First-principles data

[DFT (PBE)] GeSi7 (I-42m): G = 61 GPa, Young's modulus E = 147 GPa
[r2SCAN+rVV10] CdIBr (C2/m): density ρ = 4.97 g/cm3, energy above the convex hull of competing phases = 74 meV atom⁻¹, E_coh = 2.23 eV/atom
[r2SCAN+rVV10] Cs2S3O6 (C2/c): density ρ = 3.57 g/cm3, energy above the convex hull of competing phases = 30 meV atom⁻¹, E_coh = 4.19 eV/atom
[DFT (r2SCAN)] KSi2BO6 (P1): density ρ = 2.72 g/cm3, energy above the convex hull of competing phases = 48 meV atom⁻¹, E_coh = 6.15 eV/atom
[r2SCAN+rVV10] KNaSi8 (P2/m): E_f = 0.0 eV/atom
[DFT (PBEsol)] K4HBr3 (Pm-3m): average high-frequency dielectric constant = 2.663, zero-frequency electronic refractive index (directional average) = 1.632, optical birefringence (extraordinary minus ordinary) = 0.000
[DFT (r2SCAN)] In5PAs4 (I-4m2), (1 0 0) slab, 4.3 Å thick (remark: doubtful: it includes the strain energy of another functional's geometry): surface energy per unit area = 0.5 J/m²
[DD-r2SCANH with spin-orbit coupling] Na3AuO2 (Ibam): calculated bandgap energy = 3.3 eV
[MACE-MPA-0+D3(BJ) (machine-learned potential)] Sb2SeTe2 (Pm), ultrathin sheet, 2-layer: cleavage energy = 0.5 J/m²
[r2SCAN+rVV10] TlAu2I3 (C2/m): E_f = -0.2 eV/atom
[DFT (r2SCAN)] Bi5Se2S3I5 (Cm): volume per atom = 35 A^3/atom
[r2SCAN+U] NiMn(AsO4)F (C2/c): volume per atom = 13 A^3/atom
[r2SCAN+rVV10] NiO(OH) (nickel(III) oxyhydroxide) (Pmn21): density ρ = 5.30 g/cm3, energy above the convex hull of competing phases = -17 meV atom⁻¹, E_coh = 4.36 eV/atom, electronic DOS g(EF) = 0.19 per eV per atom [measured: NiO(OH) (β): density 4.62 g/cm³ (powder, X-ray diffraction)]
[DFT (r2SCAN)] TiO2 (titania) (I4/mmm): density ρ = 3.73 g/cm3, energy above the convex hull of competing phases = 44 meV atom⁻¹, E_coh = 6.74 eV/atom [measured: TiO2 (phase not stated): cohesive energy 6.3 eV per atom (298 K); TiO2 (rutile, P42/mnm): density 4.2 g/cm³ (293 K)]
[r2SCAN+D4] beta-platinum diiodide: density ρ = 6.93 g/cm3 [measured: density 7.65 g/cm³]
[r2SCAN with independent particles and HSE06's gap, at long wavelengths] ZrTaN3 (Pnma), gap: HSE06, wavelength: 589, thickness: 500: zero-frequency IPA refractive index n(0) = 3.20, static birefringence Δn (IPA) = 0.217
[DFT (r2SCAN)] OsP (Pnma): volume per atom = 14 A^3/atom
[DFT (r2SCAN)] cubic cadmium(II) fluoride, (001)-plane biaxial strain: +1.6%: effective mass of electrons = 0.40 mₑ [measured: unstrained CdF2 (Fm-3m): electron mass 0.4 m_e]
[DFT (r2SCAN)] Ba3CeAcO6 (P3m1): G = 33 GPa, Young's modulus E = 87 GPa
[DFT (r2SCAN)] NpPt15Al4 (Cmmm): highest magnetic moment on any atom = 2.82 μB, magnetization = 0.00 T, modulus of the electron spin polarization P(EF) = 0.0 %, energy of the lowest non-ferromagnetic order relative to the ferromagnetic state = -54 meV per magnetic atom
[DFT (LDA)] ScInN2 (P3m1), (0001)-plane biaxial strain: -3%: calculated bandgap energy = 1.7 eV
[r2SCAN, from the Fermi surface] Sc2ZrAs (I-4): ⟨ωp⟩ = 1.52 eV
[r2SCAN+D4] (NO2)BrF6 (nitronium hexafluorobromate) (R-3): volume per atom = 13 A^3/atom
[Boltzmann equation in PET-MAD, on a structure that the potential relaxed and DFT didn't] AgIn2Se3I (R-3m), temperature: 300: directionally averaged lattice contribution to the thermal conductivity at room temperature (MLFF + BTE) = 1.00 W/m-K, lattice thermal conductivity along the most conductive direction at room temperature from the Boltzmann transport equation with a machine-learned potential = 1.02 W/m-K, lattice thermal conductivity along the least conductive direction at room temperature (BTE, machine-learned potential) = 0.99 W/m-K, κL anisotropy (max/min) at room temperature from the phonon BTE with an ML potential = 1.03, mean lattice contribution to the thermal conductivity at room temperature with all elements monoisotopic (Boltzmann equation, machine-learnt potential) = 1.00 W/m-K, phonon ⟨Γ/ω⟩ at room temperature (MLIP, BTE) = 5.3 %